Calculated properties

RbAg3Te2 (P-3m1) was studied in optPBE-vdW (remark: doubtful: it relaxed to a cell whose proportions differ from the given one's by over 8%), where its cell volume V equals 219.9 Å³ and its number of atoms in the cell equals 6.
AlSc₂LuN₄ (I4̄m2, #119) was studied in AM05, where its unit cell volume equals 178.0 Å³ and its number of formula units Z equals 2.
Within r2SCAN+rVV10, CeI2Br2 (C2/c) is found to have a cell volume V (Z = 4) of 791.6 Å³.
Within r2SCAN+rVV10, C12F10 (Fdd2) is found to have a unit cell volume of 2050 Å³, a number of formula units Z of 8 and a volume per atom of 11.65 Å³.
Within PET-OMAD-S (machine-learned potential), TaNb2RuN4 (Pmm2) is found to have a cell volume (Z = 1) of 83.46 Å³.
Within WC, defect zinc-blende Si₃P₄ is found to have a cell volume of 127.9 Å³ and a number of formula units Z of 1.
Within DFT (r2SCAN), Zn₈Fe₁₇Mg (P4/m, #83) is found to have a volume of the unit cell (Z = 1) of 328.1 Å³ and a volume per atom of 12.62 Å³.
W15RhC16 (Fmm2) was studied in DFT (r2SCAN), where its cell volume V (128 atoms) equals 1330 Å³ and its volume per atom equals 10.39 Å³.
Within DFT (r2SCAN), YAlN2 (R-3m) is found to have a unit-cell volume (hexagonal axes, 12 atoms) of 136.9 Å³.
Heusler LiPd2Ge (Fm-3m) was studied in rev-vdW-DF2, where its unit-cell volume equals 220.5 Å³ and its number of atoms in the cell equals 16.
CrCuBaTe₃ (P2₁/m, #11) was studied in SevenNet-0 (machine-learned potential), where its unit cell volume equals 345.6 Å³ and its number of atoms in the cell equals 12.
Within DFT (LDA), AlAg₂ (P2₁/m, #11) is found to have a cell volume of 94.46 Å³, a number of formula units Z of 2 and a volume per atom of 15.74 Å³.
AlIn₃YN₅ (Imm2, #44) was studied in SevenNet-l3i5 (machine-learned potential), where its unit-cell volume (20 atoms) equals 306.1 Å³.
Within DFT (r2SCAN), Ni₅Zn (P6/mmm, #191) is found to have a unit cell volume (6 atoms) of 72.28 Å³.
1T-vanadium disulfide was studied in rev-vdW-DF2, where its unit cell volume equals 50.22 Å³ and its number of atoms in the cell equals 3.
SnPbO₂Se (P4/mmm, #123) was studied in PET-OMat-S (machine-learned potential), where its unit cell volume equals 94.63 Å³, its number of atoms in the cell equals 5 and its volume per atom equals 18.93 Å³.
Dy₃Ga₅O₁₂ (DGG) (Ia3̄d, #230) was studied in revPBE, where its unit cell volume (160 atoms) equals 1950 Å³.
Within DFT (r2SCAN), NiCaGe (P4/nmm, #129) is found to have a volume of the conventional unit cell of 114.3 Å³, a number of formula units Z of 2 and a volume per atom of 19.05 Å³.
Within hybrid DFT (HSE06), SnTiBa₂S₆ (Fm3̄m, #225) is found to have a volume of the conventional unit cell of 943.0 Å³, a number of atoms in the cell of 40 and a volume per atom of 23.58 Å³.
Within MACE-MPA-0 (machine-learned potential), V5SeS3 (Cm) is found to have a unit-cell volume of 260.4 Å³ and a number of atoms in the cell of 18.
inverse spinel nickel gallate (Imma, #74) was studied in DFT (r2SCAN), where its unit cell volume (Z = 4) equals 282.8 Å³.
PtMo₂Nb (P4/mmm, #123) was studied in DFT (r2SCAN), where its volume of the conventional unit cell (4 atoms) equals 64.04 Å³ and its volume per atom equals 16.01 Å³.
V₃NbO₈ (Cmmm, #65) was studied in DFT-PBE, where its unit cell volume equals 252.1 Å³ and its number of formula units Z equals 2.
Within DFT (r2SCAN), WTaEuB₆ (Imm2, #44) is found to have a unit cell volume of 194.6 Å³ and a number of atoms in the cell of 18.
InAlCu₂SeSTe₂ (P1, #1) was studied in PET-MAD-S 1.6+D3(BJ) (machine-learned potential), where its unit cell volume (8 atoms) equals 195.5 Å³.
Within r2SCAN+rVV10, Ga₄Te₂SeS (R3m, #160) is found to have a cell volume (hexagonal axes, 24 atoms) of 637.7 Å³ and a volume per atom of 26.57 Å³.
Within DFT (r2SCAN), La3IrAg2 (Cmmm) is found to have a unit cell volume of 621.8 Å³ and a number of formula units Z of 4.
Al₂ZnSeS₃ (P1, #1) was studied in DFT (r2SCAN), where its unit cell volume equals 151.9 Å³ and its number of atoms in the cell equals 7.
Within hybrid DFT (HSE06), LiRb₂NF₆ (Fm3̄m, #225) is found to have a cell volume of 528.8 Å³ and a number of atoms in the cell of 40.
TaSiC₂ (P6₃mc, #186) was studied in PET-OMat-S (machine-learned potential), where its unit cell volume equals 99.19 Å³, its number of atoms in the cell equals 8 and its volume per atom equals 12.40 Å³.
LiNbO3-type FeTiO₃ was studied in DFT (LDA) (remark: not the ground state), where its cell volume (hexagonal axes) equals 294.1 Å³ and its number of formula units Z equals 6.
ZnCdSSe (R3m, #160) was studied in DFT-PBEsol, where its conventional cell volume (hexagonal axes) equals 282.1 Å³ and its number of formula units Z equals 3.